crystal; space group; theory; result
NaCrCO7S; No. 4; r2SCAN+U; "magnitude of the Cr quadrupole coupling constant 9.97 MHz; Cr NQR frequency ν_NQR (highest line) 5.19 MHz; zz component of the C electric-field-gradient tensor in its principal axis system 2.71 ×10²¹ V/m²; (Vxx − Vyy)/Vzz at the C site 0.59; zz component of the S electric-field-gradient tensor in its principal axis system 0.94 ×10²¹ V/m²; (Vxx − Vyy)/Vzz at the S site 0.09"
Ru2MnMg; No. 123; DFT (r2SCAN); "magnitude of the Mn quadrupole coupling constant 3.44 MHz; Mn NQR frequency ν_NQR (highest line) 1.03 MHz"
LaCaSr2O4; No. 10; DFT (r2SCAN); "magnitude of the La quadrupole coupling constant 32.5 MHz; La NQR frequency ν_NQR (highest line) 6.68 MHz"
Pd2Hf2Sc; No. 127; DFT (r2SCAN); "magnitude of the Hf quadrupole coupling constant 867 MHz; Hf NQR frequency ν_NQR (highest line) 185 MHz; zz component of the Pd electric-field-gradient tensor in its principal axis system 13.0 ×10²¹ V/m²; (Vxx − Vyy)/Vzz at the Pd site 0.04; magnitude of the Pd quadrupole coupling constant 207 MHz; Pd NQR frequency ν_NQR (highest line) 62.1 MHz"